Simulation summary

formula & space group & theory & result \\
\hline
ZnAu$_2$Al & P4/mmm, tetragonal & DFT-HSE06 & unit cell volume 63.83 Å³; number of formula units Z 1; volume per atom 15.96 Å³ \\
TiAu$_4$ & Pnma, orthorhombic & EAM (force field) & cell volume (20 atoms) 349.1 Å³ \\
Zr$_2$Pt$_3$S$_3$Se$_7$ & P3m1, trigonal & rev-vdW-DF2 & volume of the unit cell (Z = 1) 324.8 Å³ \\
beta-SrSi2 & I41/amd & DFT-PBEsol & volume of the conventional unit cell (12 atoms) 265.0 Å³ \\
Tl$_2$CdSnBr$_6$ & R3, rhombohedral & r2SCAN+rVV10 & conventional cell volume (hexagonal axes, Z = 3) 1007 Å³ \\
Co2Sb3 & R-3c & DFT-r2SCAN & unit-cell volume (hexagonal axes) 573.3 Å³; number of formula units Z 6 \\
KNaSO4 & Cc & DFT-r2SCAN & unit-cell volume (28 atoms) 403.2 Å³; volume per atom 14.40 Å³ \\
Sc2InN3 & P21/m & PET-OMat-S (machine-learned potential) & unit cell volume 144.3 Å³; number of formula units Z 2 \\
Os$_4$Al$_3$Si & P4/mmm, tetragonal & HISS & unit cell volume 103.7 Å³; number of atoms in the cell 8 \\
Be$_4$Si$_4$SbNAs$_6$ & P1, triclinic & DFT-r2SCAN & conventional cell volume 288.5 Å³; number of atoms in the cell 16 \\
YCuCdP2 & P3m1 & DFT-r2SCAN & volume of the conventional unit cell (5 atoms) 99.40 Å³; volume per atom 19.88 Å³ \\
Pd$_{13}$Te$_3$ & Fd$\bar{3}$m, cubic & DFT-r2SCAN & unit-cell volume 2092 Å³; number of formula units Z 8 \\